formula, space group, case, method, remark, result
weberite-type Ag2AlCoF7, -, "O_F defect (next to 2 Co), 1 out of 28", r2SCAN+rVV10, -, net spin moment of the cell 13 μB; largest spin moment on one atom 2.831 μB
rhombohedral Sb2Se2Te, R-3m, "substitutional vanadium on the antimony site, 1 out of 14", DFT (r2SCAN), -, net spin moment of the cell 2 μB; largest spin moment on one atom 2.269 μB
Na3Ca2TaO6, Fddd, "Cl substituting for O (site 1 of 2), 1 in 12", DFT (r2SCAN), -, net spin moment of the cell 1 μB
monoclinic InN6Sc3Y2, Pm, "v_Y⁰ defect (site 1 of 2), supercell of 24 atoms", LAK, "doubtful: the moment doesn't fit the electron count, so bands are partly filled on this k-mesh", net spin moment of the cell 2.871 μB; largest spin moment on one atom 0.386 μB
Al5P4Sb, Cm, "neutral P vacancy (site 3 of 4), 50-atom cell", DFT (LDA), doubtful, net spin moment of the cell 0.222 μB; largest spin moment on one atom 0.018 μB
monoclinic AgGaSe4Zn2, Pm, "Co_Ga defect, 1 out of 4", DFT-PBEsol, "doubtful: the moment doesn't fit the electron count, so bands are partly filled on this k-mesh", net spin moment of the cell 2.899 μB; largest spin moment on one atom 2.045 μB
chalcopyrite CuInS2, I-42d, "Ta substituting for In, 1 in 8", AM05, "doubtful: the moment doesn't fit the electron count, so bands are partly filled on this k-mesh", net spin moment of the cell 1.778 μB; largest spin moment on one atom 0.948 μB
rhombohedral ordered Mg0.125Zn0.875O, R3m, "Ni_Zn defect (site 4 of 7), 1 out of 21", DFT-PBEsol, "doubtful: the moment doesn't fit the electron count, so bands are partly filled on this k-mesh", net spin moment of the cell 2.125 μB; largest spin moment on one atom 1.529 μB
triclinic KPSe5Ti, P-1, "P_Se⁰ defect (site 4 of 4), supercell of 32 atoms", r2SCAN+D3(BJ)-ATM, -, net spin moment of the cell 1 μB; largest spin moment on one atom 0.330 μB
rutile GeO2, P4_2/mnm, "Bi_Ge defect, 1 out of 8", DFT-PBEsol, doubtful, net spin moment of the cell 0.110 μB; largest spin moment on one atom 0.027 μB
tetragonal Cl2FRb, P4/mmm, "v_F⁰ defect, supercell of 32 atoms", DFT (r2SCAN), -, net spin moment of the cell 1 μB; largest spin moment on one atom 0.489 μB
hexagonal InGaO3, P63/mmc, "Gd substituting for In, 1 in 6", DFT (r2SCAN), -, net spin moment of the cell 7 μB; largest spin moment on one atom 6.915 μB
BaZrGeO5, C2/c, "Al substituting for Ge, 1 in 4", SCAN+rVV10, -, net spin moment of the cell 1 μB; largest spin moment on one atom 0.579 μB
rhombohedral CrKS2, R3m, "Sn_Cr defect, 1 out of 7", DFT-PBEsol, -, net spin moment of the cell 17 μB; largest spin moment on one atom 2.758 μB
orthorhombic Al5GaSb6, Pmm2, "Ga_Sb⁰ defect (site 1 of 4), supercell of 48 atoms", hybrid DFT (HSE06), doubtful, net spin moment of the cell 0.250 μB; largest spin moment on one atom 0.047 μB
rhombohedral HfO3Pb, R3c, "Ag_Pb defect, 1 out of 6", DFT (r2SCAN), -, net spin moment of the cell 1 μB; largest spin moment on one atom 0.185 μB
thortveitite (Sc2Si2O7), C2/m, "Ge substituting for Sc, 1 in 6", DFT (r2SCAN), -, net spin moment of the cell 0.999 μB; largest spin moment on one atom 0.363 μB